- PdVO4 in I41md, tetragonal: r2SCAN density 5.98 g/cm³
- CaCu10In in Pmmm: r2SCAN interband ε2 (0.5 eV) 92, interband ε2 (0.75 eV) 57, interband ε2 (1 eV) 34, interband ε2 (1.25 eV) 28, interband ε2 (1.5 eV) 17, interband ε2 (2 eV) 11